First-principles data

According to r²SCAN, Cl1 F1 H4 Na6 (space group C2/m, monoclinic) has an E_form of -0.99 eV atom⁻¹.

At the r²SCAN level, Hf4 Mn3 Mo5 (space group P-6m2, hexagonal) shows an E_form of -0.14 eV atom⁻¹.

At the r²SCAN level, Cr1 Ir3 La2 P4 (space group P-4m2, tetragonal) shows an E_form of -1.12 eV atom⁻¹.

At the r²SCAN level, Ba2 Pd3 Pt1 Sn4 (space group P-4m2, tetragonal) shows an E_form of -0.77 eV atom⁻¹.

According to r²SCAN+U, Ca2 Fe2 O5 (space group R-3m, rhombohedral) has an E_form of -2.37 eV atom⁻¹. When Ca2 Fe2 O5 (Pnma) is measured, the formation enthalpy is -511.3 kcal/mol (298 K).

At the r²SCAN+rVV10 level, Cl7 In1 K2 Sn2 (space group Imm2, orthorhombic) shows an E_form of -1.47 eV atom⁻¹.

At the r²SCAN level, Al2 Be1 N4 Si1 (space group I-42m, tetragonal) shows an E_form of -1.47 eV atom⁻¹.

According to DFT-LDA, Cu3 Pd1 (space group P63/mmc, hexagonal) has an E_form of -0.09 eV atom⁻¹.